Simulation summary

We ran DFT (PBEsol) on Mg2Zn3Se2O3 (P1) (on the lattice of Mg2Zn3S2O3) and found that its hole effective mass m_h* harmonically averaged over directions is 1.911 m_0. We ran r2SCAN+rVV10 shifted to the HSE06 gap on C11H9ClO4 (P21) and found that its calculated energy difference ΔE (absorption onset minus band gap) is 0.00 eV, its direct-transition absorption onset at α = 10 × 10⁴ cm⁻¹ is 2.94 eV, its direct absorption coefficient at 589 nm is 0.00 per μm and its photovoltaic efficiency limit of a 0.5 μm film from direct optical transitions is 5.3 %. We ran DFT (r2SCAN) on Ba2 O4 V1 (#14) and found that its mean atomic volume is 17.3 Å³/atom. When C4H9CuNO3 (P21/c) is calculated with r2SCAN+rVV10, the average phonon frequency of the N atoms is 685 1/cm, the average phonon frequency of the H atoms is 1703 1/cm, the average phonon frequency of the Cu atoms is 202 1/cm, the average phonon frequency of the C atoms is 843 1/cm and the average phonon frequency of the O atoms is 470 1/cm.